LiBaMnO3 [#63] / r2SCAN+U / electric field gradient Vzz at Li 0.048 ×10²¹ V/m² / EFG asymmetry parameter η at the Li site 0.71 / magnitude of the Li quadrupole coupling constant 0.047 MHz / maximum lithium nuclear quadrupole resonance (NQR) frequency 0.025 MHz / electric field gradient Vzz at Ba 19.3 ×10²¹ V/m² / EFG asymmetry parameter η at the Ba site 0.09
interface between Al (001) and TiO2 (101) (rutile structure) / r2SCAN+rVV10 with HSE06 band edges / n-type SBH 0.33 eV
Mg2AgAu [#123] / r2SCAN / electric field gradient Vzz at Mg -0.02 ×10²¹ V/m² / electric field gradient Vzz at Ag -0.39 ×10²¹ V/m² / EFG asymmetry parameter η at the Ag site 0.00
V4NiPd [#10] / r2SCAN / electronic DOS in a window of about ±0.4 eV centered on the Fermi energy 1.005 states/eV per atom
Zn4S2SeTe [#6], +1.6% uniaxial deformation along [100] / HSE06 / computed smallest direct gap 1.876 eV
ErCo3B2 [#191] / r2SCAN / formation enthalpy -0.45 eV per atom
Rb2NbF6 [P-3m1] / r2SCAN / net magnetic moment μ 0.00 μB/atom
delafossite CuRhO2 [#166], (01-12) surface, terminated by O over CuRh, from the bulk band edges / HSE06 / surface ionization potential 5.61 eV
ZnSbO3Cl [R-3] / r2SCAN+rVV10 / volumetric mass density 3.65 g cm⁻³ / energy above the convex hull of competing phases 191 meV per atom / cohesive energy (E_coh) 3.81 eV per atom
Na4SmDy3S8 [R-3m] / r2SCAN / mean atomic volume 22.9 Å^3/atom
SrCaSb4O8 [Cm] / rev-vdW-DF2 / median of the optical transition energies 6.177 eV
Sc3Ni4Ge4 [Immm] / r2SCAN / bulk modulus B0 140 GPa
AuGaO2 [#194] / r2SCAN / mean Au Bader volume 18.9 Å³ / mean Ga Bader volume 7.1 Å³ / mean O Bader volume 11.1 Å³
MgBr2 on BiClTe / HSE06 with r2SCAN's spin-orbit shift / computed Eg(BiClTe) 1.54 eV / computed Eg(MgBr2) 5.90 eV
Th6PtC4 [#12], temperature: 300 / r2SCAN+rVV10 / four-phonon scattering fraction for heat-carrying modes at 300 K from the Boltzmann transport equation with r2SCAN 12.8 % / phonon mean free path at 50% cumulative lattice thermal conductivity at 300 K (BTE, r2SCAN) 4.8 nm / κL enhancement of the isotopically pure crystal over natural abundance at 300 K in r2SCAN with van der Waals interactions 0.04 %
Co2Ni7 [#162] / r2SCAN / 450 nm reflectance 68 % / 550 nm reflectance 65 % / 633 nm reflectance 67 % / 650 nm reflectance 68 %
MgInGa3 [#14] / r2SCAN / DOS at EF 0.31 per eV per atom
PbGe5SiC [Pmm2] / HISS+SOC / computed bandgap energy 0.00 eV
Mn3VSe8 [R-3m] / r2SCAN+rVV10 / magnitude of the V quadrupole coupling constant 3.05 MHz / maximum vanadium nuclear quadrupole resonance (NQR) frequency 0.654 MHz
LiSrB3S6 [#9] / r2SCAN / electric field gradient Vzz at Li 0.052 ×10²¹ V/m² / EFG asymmetry parameter η at the Li site 0.75 / magnitude of the Li quadrupole coupling constant 0.050 MHz / maximum lithium nuclear quadrupole resonance (NQR) frequency 0.028 MHz / electric field gradient Vzz at Sr -2.59 ×10²¹ V/m² / EFG asymmetry parameter η at the Sr site 0.69
MgFeAs [#129] / r2SCAN / mean net atomic charge of Mg from Bader analysis 1.63 e / mean net atomic charge of Fe from Bader analysis 0.18 e / mean net atomic charge of As from Bader analysis -1.81 e
La3Y13O24 [#5] / r2SCAN / elastic tensor component C11 224 GPa / elastic tensor component C12 106 GPa / elastic tensor component C13 89.7 GPa / elastic tensor component C22 206 GPa / elastic tensor component C23 110 GPa / elastic tensor component C33 228 GPa
InVO2(SeO3)2 [#6], holes / r2SCAN+SOC / peak thermoelectric power factor per relaxation time at 300 K 4.7 ×10¹⁰ W/(m K² s) / peak thermoelectric power factor per relaxation time at 600 K 8.3 ×10¹⁰ W/(m K² s) / peak thermoelectric power factor per relaxation time at 900 K 11 ×10¹⁰ W/(m K² s)
NbO(AsO4) [P4/n], Si on As's site, in the growth that favours it most / r2SCAN with HSE06 band edges / midgap formation energy 0.75 eV